According to r2SCAN meta-GGA, a neutral C vacancy in LiBC4N4 (P-43m) (C-rich) has a net moment change of 0.0 μ_B.

At the r2SCAN+U level, a neutral oxygen-site vacancy in Mn4Ta2O9 (P-3c1) (site 6f at 0.28 0 0.25, O-rich) shows a net moment change of 0.0 μ_B.